Computed values

1. Ga2AlNP2 (Imm2): PET-OMAD-S+D3(BJ) (machine-learned potential) unit cell volume (12 atoms) 194.2 Å³, volume per atom 16.18 Å³
2. nickel cobalt oxide Ni2Co3O8 (C2/m): DFT (r2SCAN) conventional cell volume (26 atoms) 239.7 Å³
3. Na4OBrI (I4mm): hybrid DFT (HSE06) volume of the unit cell (Z = 2) 327.0 Å³, volume per atom 23.36 Å³
4. marcasite-type MnSb2 (Pnnm): DFT (r2SCAN) cell volume V 145.9 Å³, number of formula units Z 2
5. chromium molybdenum fluoride CrMoF7 (P-1): r2SCAN+U unit cell volume (54 atoms) 704.2 Å³
6. Ga2In2N3As (Cm): DFT (r2SCAN) cell volume V 255.7 Å³, number of atoms in the cell 16
7. vanadous chloride (VCl2) (C2/m): rVV10 unit cell volume (6 atoms) 126.3 Å³, volume per atom 21.06 Å³
8. intermetallic Ag5Cu3 (R-3m): PET-OMat-S (machine-learned potential) unit cell volume (hexagonal axes, Z = 3) 377.2 Å³
9. intermetallic Pt3Cu2Ga (P2/m): BEEF-vdW volume of the conventional unit cell 86.69 Å³, number of atoms in the cell 6
10. potassium titanium tantalum oxide KTiTaO5 (P21/m): DFT (r2SCAN) unit cell volume (16 atoms) 243.2 Å³
11. 3R-moly disulfide: PET-OMat-S+D3(BJ) (machine-learned potential) unit-cell volume (hexagonal axes) 157.1 Å³, number of atoms in the cell 9, volume per atom 17.45 Å³
12. titanium nitride Ti7N8 (R3m): DFT (r2SCAN) conventional cell volume (hexagonal axes) 1789 Å³, number of atoms in the cell 180, volume per atom 9.940 Å³
13. intermetallic SrAgPb (P-6m2): DFT (r2SCAN) unit cell volume 86.19 Å³, number of atoms in the cell 3
14. Zn3P2S8 (P-4n2): r2SCAN+D3 volume of the unit cell (Z = 2) 543.7 Å³, volume per atom 20.91 Å³
15. intermetallic YAu5 (Cm): DFT (r2SCAN) volume of the unit cell 233.4 Å³, number of atoms in the cell 12
16. TaNiSi2 (Pmm2): PET-OMat-S (machine-learned potential) cell volume V 226.0 Å³, number of atoms in the cell 16
17. BiCdO2Cl (P21/m): DFT-PBE volume of the conventional unit cell 208.4 Å³, number of formula units Z 2, volume per atom 20.84 Å³
18. lithium manganese copper phosphide Li3Mn7Cu3P7 (Cm): DFT (r2SCAN) cell volume 632.8 Å³, number of atoms in the cell 40, volume per atom 15.82 Å³
19. Fe6Sb3As (P63/m): DFT (r2SCAN) volume of the conventional unit cell 348.4 Å³, number of formula units Z 2, volume per atom 17.42 Å³
20. RbBiOSe (P4/nmm): hybrid DFT (HSE06) volume of the unit cell (Z = 2) 240.6 Å³, volume per atom 30.07 Å³
21. Cs2K3IrO6 (C2/m): DFT (r2SCAN) volume of the conventional unit cell (Z = 2) 467.3 Å³, volume per atom 19.47 Å³
22. KSi2As2 (Immm): r2SCAN+rVV10 volume of the unit cell (40 atoms) 1083 Å³, volume per atom 27.08 Å³
23. barium cadmium telluride Ba3CdTe5 (P63/m): r2SCAN+rVV10 unit cell volume 644.0 Å³, number of atoms in the cell 18
24. MgCd3S2TeSe (Cm): DFT-PBEsol unit cell volume 435.3 Å³, number of atoms in the cell 16
25. strontium zinc arsenide SrZn2As2 (I4/mmm): DFT (r2SCAN) unit cell volume (10 atoms) 217.6 Å³
26. KHgPb (P63/mmc): DFT (r2SCAN) unit cell volume (6 atoms) 193.0 Å³
27. manganese rhodium bismuth antimonide Mn4Rh4BiSb3 (P-43m): r2SCAN+rVV10 cell volume (Z = 1) 228.7 Å³
28. hafnium titanium nitride HfTi2N3 (Immm): DFT-PBE volume of the unit cell 124.4 Å³, number of formula units Z 2
29. La3(BO3)S3 (P-1): DFT (r2SCAN) cell volume V 384.0 Å³, number of formula units Z 2, volume per atom 19.20 Å³
30. Y2ZnSbBr (R-3m): DFT (r2SCAN) cell volume V (hexagonal axes, Z = 6) 841.8 Å³
31. Cd2Sn2PSb3 (C2): TM cell volume V 504.5 Å³, number of formula units Z 2
32. barium zinc mercury oxide Ba8ZnHg3O12 (P1): DFT (r2SCAN) cell volume 454.8 Å³, number of formula units Z 1